Simulation summary

Formula & Symmetry & System & Method & Remark & Lattice thermal conductivity along b at 300 K by the Boltzmann equation in HSE06, with one element's mass changed [W/(m K)] & Lattice thermal conductivity along c at 300 K by the Boltzmann equation in HSE06, with one element's mass changed [W/(m K)] \\
\hline
O4 Pt1 V1 & Cmmm & temperature: 300, mass of: Pt, mass: 51.0 & Boltzmann equation in the hybrid HSE06, with Pt's mass set to 51 & without scattering by spins & 29.07 & 66.83 \\